Simulation summary

PBEsol+DMFT run on VFeRhPt (Pmmm), uniaxial [001] strain of +1%, laterally clamped finished: Sommerfeld coefficient γ = 36.364 mJ/(mol K²)
r²SCAN+rVV10 run on MnS2 (P-3m1) finished: phonon entropy at 50 K = 4.2 J/(mol K), phonon entropy at 100 K = 16.8 J/(mol K), phonon entropy at 200 K = 47.7 J/(mol K), phonon entropy at 298 K = 72.3 J/(mol K), phonon entropy at 600 K = 120.9 J/(mol K), phonon entropy at 1000 K = 158.4 J/(mol K); vs measured: MnS2 (hauserite, Pa-3): standard entropy 99.9 J/(mol K) (298.15 K)
r²SCAN+U run on rutile VO2 (P42/mnm) finished: phonon entropy at 50 K = 1.5 J/(mol K), phonon entropy at 100 K = 8.7 J/(mol K), phonon entropy at 200 K = 29.4 J/(mol K), phonon entropy at 298 K = 49.2 J/(mol K), phonon entropy at 600 K = 93.6 J/(mol K), phonon entropy at 1000 K = 129.9 J/(mol K); vs measured: V2O4 (P21/c): standard entropy 103.1 J/(mol K)
PBEsol+DMFT run on Pt3Ir2Co5 (P3m1) finished: Sommerfeld coefficient γ = 150.5 mJ/(mol K²)
r²SCAN+rVV10 run on In5Bi3 (I4/mcm) finished: energy above the convex hull = 54 meV per atom, energy of cohesion = 2.58 eV/atom, total density of states (TDOS) at E_F = 0.49 per eV per atom, γ_band = 9.20 mJ/(mol K²), density = 8.85 g cm⁻³, formation energy per atom including spin-orbit coupling = 0.007 eV/atom
r²SCAN+rVV10 run on In3Sn2Bi2 (Immm) finished: energy above the convex hull = 111 meV per atom, energy of cohesion = 2.76 eV/atom, total density of states (TDOS) at E_F = 0.53 per eV per atom, γ_band = 8.75 mJ/(mol K²), density = 8.35 g cm⁻³, formation energy per atom including spin-orbit coupling = 0.091 eV/atom
r²SCAN run on YWB4 (Pbam) finished: heat capacity at constant volume (50 K) = 9.0 J/(mol K), heat capacity at constant volume (100 K) = 31.8 J/(mol K), heat capacity at constant volume (200 K) = 69.6 J/(mol K), heat capacity at constant volume (298 K) = 97.8 J/(mol K), heat capacity at constant volume (600 K) = 132.0 J/(mol K), heat capacity at constant volume (1000 K) = 142.8 J/(mol K)
PBEsol+DMFT run on Co2Pt3 (R-3m) finished: Sommerfeld coefficient γ = 89.10 mJ/(mol K²)
r²SCAN run on ZrPdCuAl (P-6m2) finished: energy above the convex hull = 22 meV per atom, energy of cohesion = 4.93 eV/atom, total density of states (TDOS) at E_F = 0.61 per eV per atom, γ_band = 5.76 mJ/(mol K²), density = 7.36 g cm⁻³
r²SCAN+DMFT at 600 K with a fixed double counting, paramagnetic run on YCo3B2 (P6/mmm) finished: gap in the paramagnetic DMFT spectral function = 0.0 eV, effective mass enhancement from dynamical mean-field theory = 1.31, Sommerfeld coefficient γ per formula unit from DMFT = 8.9 mJ/(mol K²), largest instantaneous local magnetic moment along one axis from DMFT = 1.39 μB, maximum single-axis long-lived local moment of the paramagnetic phase from DMFT = 0.14 μB; vs measured: band gap 0 eV (a metal, no gap), Sommerfeld coefficient 13.92 mJ/(mol K²) (specific heat)
r²SCAN run on NaCl-type HfC finished: energy above the convex hull = 0.0 meV per atom, energy of cohesion = 8.07 eV/atom, total density of states (TDOS) at E_F = 0.12 per eV per atom, γ_band = 0.54 mJ/(mol K²), density = 12.66 g cm⁻³, formation energy per atom including spin-orbit coupling = -1.087 eV/atom; vs measured: cohesive energy 1510 kJ/mol (B1), Sommerfeld coefficient 0.75 mJ/(mol K²) (nearly stoichiometric, composition closest to 1:1), density 12.3 g/cm³ (fcc), formation enthalpy -230.1 kJ/mol, or -1.192 eV/atom (298 K)
r²SCAN run on Zn3Al2 (R-3m) finished: energy above the convex hull = 28 meV per atom, energy of cohesion = 2.29 eV/atom, total density of states (TDOS) at E_F = 0.26 per eV per atom, γ_band = 3.05 mJ/(mol K²), density = 5.50 g cm⁻³